First-principles data

Crystal & Symmetry & Case & Functional & Result \\
\hline
Sr$_{7}$Al$_{13}$ & P$\bar{3}$m1, #164 & - & DFT (r2SCAN) & spectral extent of optical hyperbolicity 0.00 eV; average interband contribution to Im(ε) in the 800–2500 nm range 38 \\
LiMn(HPO4)2 & P21212 & - & r²SCAN+U & closest H–O contact distance 1.01 Å; closest P–O contact distance 1.53 Å; closest Mn–O contact distance 1.91 Å; closest Li–O contact distance 2.01 Å \\
Li$_{2}$Mn$_{3}$CrO$_{8}$ & C2/m, #12 & - & r²SCAN+U & E$_{hull}$ 0.0 meV per atom; mass density 4.27 g/cc \\
Sc$_{3}$IrO$_{6}$ & R$\bar{3}$, #148 & - & the Bethe-Salpeter equation (on r²SCAN's bands) & S$_{1}$ exciton binding energy (BSE) 1.363 eV; exciton singlet–triplet splitting 407.4 meV; polarization-maximized oscillator strength of the lowest bright excitonic transition 0.5 per nm³; total oscillator strength per unit volume of the lowest-energy bright exciton 0.15 per nm³; energy of the first non-dark singlet exciton relative to the lowest singlet 1050 meV; first bright exciton energy above S$_{1}$ 1179 meV \\
RbLaMgSe$_{3}$ & Cmcm, #63 & - & r²SCAN+rVV10 & closest Mg–Se contact distance 2.53 Å; closest La–Se contact distance 3.01 Å; closest Rb–Se contact distance 3.49 Å \\
ZnY2GeN4 & I-42m & - & DFT-PBEsol & calculated E$_{g}$^dir 1.731 eV \\
BaSi$_{2}$O$_{5}$ (barium disilicate) & C2/c, #15 & at a temperature of 300 K & DFT (r2SCAN) & 90% quantile of the κ$_{L}$-weighted phonon frequency distribution for a 100 nm grain size 616 cm^-1 \\
Ti2O(PO4)2 & P-1 & - & DFT (r2SCAN) & bulk modulus B 28 GPa \\
HfPoSe4 & P2/m & - & r²SCAN+rVV10 & E$_{form}$ -0.8 eV/atom \\
Sn$_{3}$As$_{4}$ & P$\bar{4}$3m, #215 & at a temperature of 600 K & r²SCAN+rVV10 & median phonon mean free path for heat conduction 29 nm; median group velocity of heat-carrying phonons 1.7 km/s; κ-weighted median phonon relaxation time 18 ps \\
BiRhS & P213 & - & HSE06 with spin–orbit coupling & undoped Seebeck coefficient α at 600 K (scattering rate ∝ DOS) 569 μV/K; undoped Seebeck coefficient α at 900 K (scattering rate ∝ DOS) 368 μV/K \\
K3SbSe4 & R3c & - & r²SCAN+rVV10 shifted to the HSE06 gap & calculated energy difference ΔE (absorption onset minus band gap) 0.41 eV; photon energy at which the direct absorption coefficient reaches 10 μm⁻¹ 3.06 eV; direct contribution to the absorption coefficient at 589 nm 0.00 per μm; maximum theoretical PV efficiency for a 0.5-micrometer-thick absorber (direct absorption only) 6.8 % \\